DFT results

Within r²SCAN with HSE06 band edges, a lithium atom occupying a strontium lattice site (LiSr) in rock salt OSr (at the chemical potential limit most favorable to the defect) (remark: further charges may be stable) is found to have a formation energy with Fermi level at valence band top (charge +1) of 2.24 eV, a formation energy with Fermi level at valence band top (charge 0) of 1.93 eV and a formation energy with Fermi level at valence band top (charge -1) of 2.89 eV.
Within DFT (r2SCAN), grossite Al4CaO7 (T/K = 600) is found to have a frequency below which heat is carried (50%) of 86 cm-1 and a frequency below which heat is carried (90%) of 438 cm-1.
Within DFT (PBEsol), a neutral missing yttrium atom (VY) in tetragonal FePd6Y in #123 (32-atom host supercell, chemical potentials taken from the elemental phases) is found to have a formation energy of 5.1 eV.
monoclinic MoO9Sn2Sr3 in #12 was studied in r²SCAN+U, where its Curie Weiss temperature equals -11 K.
B2 ErMg (100)/cubic Cu3NbSe4 (100) was studied in r²SCAN+rVV10 (remark: this method failed a lab check: work of separation), where its work of separation equals 2.17 J/m².
tetragonal Br2ClIn2Tl in #139 was studied in hybrid DFT (HSE06), where its computed band gap equals 1.7 eV.
The (01-12) facet of rhombohedral AuCrS2 in #166 (S-terminated, with AuCr beneath, from the bulk band edges) was studied in DFT (r2SCAN), where its surface ionization energy equals 5.8 eV.
Within DFT (r2SCAN), monoclinic F6HoKRb2 in #14 is found to have a bulk over shear modulus of 2.62, a longitudinal sound speed of 3.57 km/s, a transverse sound speed of 1.79 km/s, a mean sound speed of 2.01 km/s, a Debye temperature of 222 K and a minimum lattice thermal conductivity of 0.55 W/(m K).
Zr6NiSe2 in P-62m was studied in DFT (r2SCAN), where its electrons per atom (filled shells, Zr 4d) equals 3.2, its band centre from the Fermi level (filled shells, Zr 4d) equals -1.90 eV, its electrons per atom (filled shells, Ni 3d) equals 8.7, its band centre from the Fermi level (filled shells, Ni 3d) equals -2.69 eV, its electrons per atom (filled shells, Se 4p) equals 4.4 and its band centre from the Fermi level (filled shells, Se 4p) equals -5.64 eV.
Within DFT (r2SCAN), monoclinic Cu2Pt3Zn4 in #12 is found to have a permittivity at 633 nm (ε1) of -11 and a permittivity at 633 nm (ε2) of 13.
Within DFT (r2SCAN), hexagonal O9Si3SnSr in #188 is found to have a strongest Raman line of 533 cm-1, a strongest Raman line percent of area of 27, a strongest Raman line efficiency of 27 ×10⁻⁹ per cm per sr, a total Raman efficiency of 100 ×10⁻⁹ per cm per sr and a mean electronic permittivity of 2.71.
Within hybrid DFT (HSE06), a neutral Se-on-B antisite in Y5BSe4 in I4/m (40-atom cell) is found to have a density of states within about 0.4 eV of the Fermi level of 0.312 states/eV per atom.
Within r²SCAN+U, cubic Ni2O4Ti in #227 is found to have a magnetic moment of 0.6 μB per atom.
Within DFT (r2SCAN), monoclinic Ag2Au8Ga in #12 is found to have a mean Bader charge (Ag) of 0.26 e, a mean Bader charge (Au) of -0.16 e and a mean Bader charge (Ga) of 0.74 e.
orthorhombic GaSiSrZn2 in #44 was studied in DFT (r2SCAN), where its field gradient Vzz (Sr) equals 2.55 ×10²¹ V/m², its field gradient's asymmetry (Sr) equals 0.14, its quadrupole coupling size (Sr) equals 18.8 MHz, its highest NQR line (Sr) equals 3.13 MHz, its field gradient Vzz (Ga) equals -5.83 ×10²¹ V/m² and its field gradient's asymmetry (Ga) equals 0.26.
WC-type ZrTe (10-11)/hexagonal Pd2Ge (11-21) was studied in r²SCAN+rVV10, where its work of separation equals 2.61 J/m², its shortest distance across equals 2.70 Å and its contact potential equals -1.76 eV.
monoclinic BiLaO2S in #11 was studied in DFT (r2SCAN) (remark: without LO-TO splitting), where its highest zone-center phonon equals 461 cm⁻¹.
Within r²SCAN+rVV10 with HSE06 band edges, cubic InAs (100) with a tetragonal SrGa4 (112) overlayer (remark: this method failed a lab check: a barrier's change between two metals on one substrate) is found to have an electron barrier of -0.32 eV and a hole barrier of 0.61 eV.
Within r²SCAN+rVV10 shifted to the HSE06 gap, CdSnAsP in Cc is found to have a computed onset above band gap of 0.15 eV, an onset of direct absorption at 10 per μm of 2.02 eV, a direct absorption at 589 nm of 12 per μm and an efficiency of an ideal solar cell 0.5 μm thick by direct absorption of 21.7 %.
monoclinic CdCs4Sn2Zn in #12 (lattice fixed to that of Rb4CdZnSn2) was studied in DFT (PBEsol), where its mean distance to the nearest neighbour equals 3.211 Å and its mean distance from the Cs site to its 15 nearest neighbours equals 4.087 Å.
monoclinic Ag2I8Te in #12 was studied in r²SCAN+rVV10, where its mean Bader basin volume (Ag) equals 21.9 Å³, its mean Bader basin volume (Te) equals 23.0 Å³ and its mean Bader basin volume (I) equals 46.0 Å³.
GaPBr in R-3m was studied in r²SCAN + spin-orbit coupling, where its r2SCAN gap with the coupling equals 0.95 eV.
Hf2NbGe6 in C222 was studied in DFT (r2SCAN), where its elastic constant (C11) equals 271 GPa, its elastic constant (C12) equals 53.7 GPa, its elastic constant (C13) equals 57.0 GPa, its elastic constant (C22) equals 268 GPa, its elastic constant (C23) equals 57.8 GPa and its elastic constant (C33) equals 353 GPa.
Within r²SCAN+rVV10, Fm-3m ScSe(100) on Pm-3n Nb3Au(100) is found to have a work of separation of 2.05 J/m², a shortest distance across of 2.90 Å and a contact potential of -1.05 eV.